Calculated properties

With r2SCAN, we obtain for Sn7TaW8O32 (P1) a unit cell volume (Z = 1) of 645.1 Å³.
With vdW-DF2, we obtain for CsGeB<sub>3</sub>O<sub>7</sub> (#33) a unit cell volume (Z = 4) of 697.4 Å³ and a volume per atom of 14.53 Å³.
With SevenNet-l3i5 (machine-learned potential), we obtain for B27 TiSi a cell volume of 119.4 Å³ and a number of atoms in the cell of 8.
With PBE, we obtain for W<sub>8</sub>AlGe (#65) a cell volume (Z = 2) of 318.6 Å³.
Calculations on Lu (P63/mmc) with MACE-MPA-0 (machine-learned potential) yield a volume of the unit cell of 58.11 Å³ and a number of atoms in the cell of 2.
With r2SCAN, we obtain for Li<sub>2</sub>BeCl<sub>4</sub> (#70) a volume of the conventional unit cell (Z = 8) of 1168 Å³.
With HSE06, we obtain for Ti<sub>3</sub>Ir<sub>2</sub>NiAl<sub>3</sub> (#189) a unit cell volume (9 atoms) of 131.3 Å³ and a volume per atom of 14.59 Å³.
Calculations on rutile CoF<sub>2</sub> with SevenNet-l3i5 (machine-learned potential) yield a cell volume V (Z = 2) of 72.89 Å³.
With PET-OMAD-S (machine-learned potential), we obtain for LiBiS<sub>2</sub> (#166) a unit cell volume (hexagonal axes) of 328.9 Å³, a number of atoms in the cell of 12 and a volume per atom of 27.41 Å³.
Calculations on eta-W<sub>3</sub>Co<sub>3</sub>C with PBE yield a volume of the conventional unit cell of 1354 Å³ and a number of formula units Z of 16.
With PBE, we obtain for Pd<sub>3</sub>Co<sub>5</sub>Si<sub>8</sub> (#8) a unit cell volume (Z = 2) of 415.5 Å³.
With r2SCAN, we obtain for Rb2KPbF8 (P2/m) a cell volume V of 235.1 Å³ and a number of atoms in the cell of 12.
With r2SCAN+rVV10, we obtain for Ac<sub>2</sub>O<sub>3</sub> (#11) a volume of the unit cell of 353.4 Å³, a number of formula units Z of 4 and a volume per atom of 17.67 Å³.
With HSE06+D3, we obtain for ScOI (#12) a volume of the conventional unit cell of 545.5 Å³ and a number of atoms in the cell of 24.
With PBEsol, we obtain for Mn<sub>5</sub>Se<sub>8</sub> (#12) a cell volume (Z = 2) of 461.2 Å³.
With PET-MAD-S 1.6 (machine-learned potential), we obtain for Mg<sub>5</sub>In (#155) a unit cell volume (hexagonal axes, 18 atoms) of 405.2 Å³.
Calculations on NaAlS<sub>2</sub> (#166) with PBEsol yield a unit-cell volume (hexagonal axes, 12 atoms) of 254.3 Å³.
With rev-vdW-DF2, we obtain for GeBiSbTe4 (R3m) a volume of the conventional unit cell (hexagonal axes, Z = 3) of 670.0 Å³ and a volume per atom of 31.90 Å³.
Calculations on HfRuB (#189) with PBEsol yield a unit-cell volume of 114.2 Å³, a number of formula units Z of 3 and a volume per atom of 12.69 Å³.
Calculations on GeAs (#12) with r2SCAN yield a cell volume V of 597.8 Å³ and a number of atoms in the cell of 24.
Calculations on AgCu (#123) with SevenNet-l3i5 (machine-learned potential) yield a unit cell volume (2 atoms) of 29.99 Å³ and a volume per atom of 15.00 Å³.
With PBE, we obtain for Zn<sub>3</sub>SSe<sub>2</sub> (#119) a cell volume (12 atoms) of 271.0 Å³.
Calculations on Zr<sub>2</sub>CN (#164) with PBEsol yield a cell volume of 49.12 Å³, a number of atoms in the cell of 4 and a volume per atom of 12.28 Å³.
With HSE06, we obtain for MgHgZn<sub>2</sub>Te<sub>2</sub>Se<sub>2</sub> (#5) a cell volume V of 454.3 Å³, a number of formula units Z of 2 and a volume per atom of 28.39 Å³.
With vdW-DF2, we obtain for ordered InAs<sub>0.25</sub>Sb<sub>0.75</sub> (#25) a unit cell volume (8 atoms) of 304.7 Å³.
Calculations on AlNO<sub>4</sub> (#154) with SevenNet-l3i5 (machine-learned potential) yield a cell volume (Z = 3) of 192.7 Å³.
Calculations on W<sub>3</sub>MoS<sub>12</sub> (#75) with PET-MAD-S 1.6 (machine-learned potential) (remark: doubtful: it relaxed to a cell whose proportions differ from the given one's by over 8%) yield a unit cell volume of 361.2 Å³ and a number of formula units Z of 1.
Calculations on KBaBi (#216) with PBEsol yield a unit cell volume of 564.7 Å³ and a number of formula units Z of 4.
Calculations on La<sub>2</sub>Ni<sub>2</sub>I (#187) with r2SCAN+rVV10 yield a volume of the unit cell (5 atoms) of 128.1 Å³.
With r2SCAN, we obtain for Fe6RhIr (P4/mmm) a unit-cell volume (Z = 1) of 101.5 Å³.
With PET-MAD-S 1.6 (machine-learned potential), we obtain for Sc<sub>3</sub>Ga<sub>4</sub>Si<sub>2</sub> (#189) a volume of the unit cell of 157.2 Å³ and a number of formula units Z of 1.
With HSE06, we obtain for β-cristobalite-type GeO<sub>2</sub> (#122) a volume of the unit cell of 198.5 Å³ and a number of formula units Z of 4.